Calculated properties

Task: estimate the r2SCAN shifted to the HSE06 gap result for CaMg5Se6 in C2/m.
Answer: refractive index at long wavelengths 2.41, electronic permittivity 5.79, refractive index at 589 nm 2.53, birefringence at long wavelengths 0.002, birefringence at 589 nm 0.003 and Abbe number 16

Q: What does r2SCAN shifted to the HSE06 gap give for NaBa₄Bi₃O₁₂ in Im3̄m?
A: The refractive index at long wavelengths is 2.10, the electronic permittivity is 4.41, the refractive index at 589 nm is 2.21, the onset of direct absorption at 1 per μm is 2.59 eV, the calculated onset above band gap is 0.50 eV and the onset of direct absorption at 10 per μm is 3.47 eV.

Q: What does r2SCAN shifted to the HSE06 gap give for beta-BaHf(PO₄)₂?
A: The refractive index at long wavelengths is 1.66, the electronic permittivity is 2.77, the refractive index at 589 nm is 1.68, the birefringence at long wavelengths is 0.028, the birefringence at 589 nm is 0.029 and the Abbe number is 59.

Task: estimate the r2SCAN shifted to the HSE06 gap + SOC result for Sr4Bi2O in I4mm.
Answer: refractive index at long wavelengths 2.91, electronic permittivity 8.45, refractive index at 589 nm 3.33, birefringence at long wavelengths 0.124, birefringence at 589 nm 0.241 and onset of direct absorption at 1 per μm 1.14 eV

Q: What does r2SCAN+rVV10 shifted to the HSE06 gap give for Na₂Ca₃Cl₈ in C2/m?
A: The refractive index at long wavelengths is 1.62, the electronic permittivity is 2.62, the refractive index at 589 nm is 1.64, the birefringence at long wavelengths is 0.014, the birefringence at 589 nm is 0.015 and the Abbe number is 46.

Task: estimate the r2SCAN shifted to the HSE06 gap result for BaEu₂V₂O₈ in R3̄m.
Answer: refractive index at long wavelengths 2.35, electronic permittivity 5.53, refractive index at 589 nm 3.40, birefringence at long wavelengths 0.194, birefringence at 589 nm 0.037 and onset of direct absorption at 1 per μm 1.88 eV

Q: What does r2SCAN shifted to the HSE06 gap give for CaP₃ in C2/m?
A: The refractive index at long wavelengths is 3.20, the electronic permittivity is 10.3, the refractive index at 589 nm is 3.87, the birefringence at long wavelengths is 0.209, the birefringence at 589 nm is 0.637 and the onset of direct absorption at 1 per μm is 1.33 eV.

Task: estimate the r2SCAN+rVV10 shifted to the HSE06 gap result for C3H12NNaO8P2 in P-1.
Answer: refractive index at long wavelengths 1.57, electronic permittivity 2.47, refractive index at 589 nm 1.58, birefringence at long wavelengths 0.014, birefringence at 589 nm 0.013 and Abbe number 73

Q: What does r2SCAN shifted to the HSE06 gap give for Cu4O(PO4)2 in Pnma?
A: The refractive index at long wavelengths is 1.86, the electronic permittivity is 3.47, the refractive index at 589 nm is 1.92, the birefringence at long wavelengths is 0.154, the birefringence at 589 nm is 0.171 and the Abbe number is 18.

Q: What does r2SCAN+rVV10 shifted to the HSE06 gap give for TlNpBr₅ in C2/c?
A: The refractive index at long wavelengths is 2.03, the electronic permittivity is 4.10, the refractive index at 589 nm is 2.12, the birefringence at long wavelengths is 0.109, the birefringence at 589 nm is 0.140 and the onset of direct absorption at 1 per μm is 2.73 eV.

Task: estimate the r2SCAN+rVV10 shifted to the HSE06 gap result for Ba₄PCl₅ in Immm.
Answer: refractive index at long wavelengths 1.93, electronic permittivity 3.72, refractive index at 589 nm 2.07, birefringence at long wavelengths 0.045, birefringence at 589 nm 0.125 and onset of direct absorption at 1 per μm 2.39 eV

Q: What does r2SCAN+U shifted to the HSE06 gap give for Na3Fe3(PO4)4 in C2/c?
A: The refractive index at long wavelengths is 1.70, the electronic permittivity is 2.88, the refractive index at 589 nm is 1.74, the birefringence at long wavelengths is 0.041, the birefringence at 589 nm is 0.047 and the Abbe number is 21.